Simulation summary

AlGaMgO4 [#74] by DFT-r2SCAN → unit cell volume 269.9 Å³, number of atoms in the cell 28
ordered Zr0.5Ti0.5O2 [#115] by DFT-PBE → unit cell volume (6 atoms) 65.19 Å³, volume per atom 10.86 Å³
ordered Sn0.2Si0.8C [#156] by MACE-MPA-0 (machine-learned potential) → unit cell volume (10 atoms) 116.4 Å³
SnAgCl3 [#148] by DFT-HSE06 → unit cell volume (hexagonal axes, Z = 6) 856.4 Å³